NbCo3NiAg (R3m, #160)
functional: PET-OMat-S (machine-learned potential)
volume of the conventional unit cell (hexagonal axes): 230.5 Å³
number of atoms in the cell: 18

VCl3 (R-3c)
functional: r2SCAN+U+rVV10
cell volume (hexagonal axes): 502.6 Å³
number of atoms in the cell: 24
volume per atom: 20.94 Å³

IrCu3 (P4/nmm, #129)
functional: DFT (r2SCAN)
volume of the conventional unit cell (Z = 2): 98.08 Å³

Au6BSn2 (Fm-3m, #225)
functional: PET-OMat-S (machine-learned potential)
conventional cell volume: 677.0 Å³
number of atoms in the cell: 36

ZnGeO3 (Cmcm, #63)
functional: hybrid DFT (HSE06)
volume of the unit cell (Z = 4): 186.2 Å³
volume per atom: 9.310 Å³

Zn2MnNbO6 (P1)
functional: r2SCAN+U
unit cell volume (Z = 1): 107.5 Å³

Cu2InGaSe4 (I-4, #82)
functional: DFT-PBEsol
unit-cell volume: 366.3 Å³
number of atoms in the cell: 16

FrMnF3 (R-3m, #166)
functional: r2SCAN+U
cell volume V (hexagonal axes): 836.5 Å³
number of formula units Z: 9

Hg7InS6Cl5 (P-1, #2)
functional: revPBE
remark: it relaxed far from the starting structure
volume of the unit cell (38 atoms): 1224 Å³

Heusler ScPd2Sn (Fm-3m)
functional: SevenNet-l3i5 (machine-learned potential)
unit cell volume (Z = 4): 286.8 Å³
volume per atom: 17.92 Å³

InN
functional: AM05
volume of the unit cell (4 atoms): 61.92 Å³

Cu3VSeS3 (R3m)
functional: r2SCAN+rVV10
unit cell volume (hexagonal axes): 468.5 Å³
number of atoms in the cell: 24
volume per atom: 19.52 Å³

Fe5CoNi4 (C2/m, #12)
functional: EAM (force field)
conventional cell volume (20 atoms): 227.0 Å³

Ba2HfS2Te2 (I4/mmm, #139)
functional: SevenNet-l3i5 (machine-learned potential)
volume of the conventional unit cell (Z = 2): 440.5 Å³

WTiS2Se2 (P3m1)
functional: GFN1-xTB (tight binding)
remark: doubtful: it relaxed to a cell whose proportions differ from the given one's by over 8%
volume of the unit cell: 106.0 Å³
number of atoms in the cell: 6

KBiO3 (R-3c, #167)
functional: MACE-MPA-0+D3(BJ) (machine-learned potential)
unit cell volume (hexagonal axes): 458.9 Å³
number of formula units Z: 6

La2GeMoN4 (P-6m2)
functional: PET-MAD-S 1.6 (machine-learned potential)
volume of the unit cell (Z = 1): 113.2 Å³

InGa2PAs2 (P3m1)
functional: DFT-PBE
cell volume: 148.9 Å³
number of formula units Z: 1

InNa7O4 (Cmmm)
functional: DFT-PBE
volume of the unit cell: 428.5 Å³
number of atoms in the cell: 24

ZrTeSe2 (P21/m, #11)
functional: r2SCAN+rVV10
unit cell volume (Z = 2): 205.8 Å³

BaMn2Sb2 (P-3m1)
functional: r2SCAN+rVV10
volume of the conventional unit cell (5 atoms): 149.0 Å³
volume per atom: 29.81 Å³

HfTiSe4 (C2/m, #12)
functional: rVV10
unit cell volume: 289.9 Å³
number of formula units Z: 2

MnRu2Sb (Fm-3m, #225)
functional: SevenNet-l3i5 (machine-learned potential)
unit-cell volume (16 atoms): 243.3 Å³

TiInSn (Cmcm, #63)
functional: HSE12s
volume of the unit cell: 245.9 Å³
number of formula units Z: 4